Calculated properties

Calculations on CuHgPCl (space group P2/m) with r2SCAN+rVV10 yield a magnetic moment of 0.00 μB per formula unit. With revPBE, we obtain for orthorhombic nickel sulphate (space group #63) (remark: in its own antiferromagnetic order) a magnetic moment of 0.00 μB per formula unit. Calculations on orthorhombic PbS4Sc2 (space group #63) with r2SCAN meta-GGA yield a magnetic moment of 0.00 μB per formula unit. Calculations on hexagonal AuO2Y (space group #194) with GGA-PBE yield a magnetic moment of 0.00 μB per formula unit. With r2SCAN+rVV10, we obtain for tetragonal thorium ditelluride (space group #129) a magnetic moment of 0.00 μB per formula unit. Calculations on Ba3Ti3O6(BO3)2 (space group P-62m) with r2SCAN meta-GGA yield a magnetic moment of 0.00 μB per formula unit. With r2SCAN+rVV10, we obtain for Ti2MoAs5 (space group Cm) a magnetic moment of 0.00 μB per formula unit. Calculations on trigonal CO2Th2 (space group #164) with r2SCAN meta-GGA yield a magnetic moment of 0.00 μB per formula unit.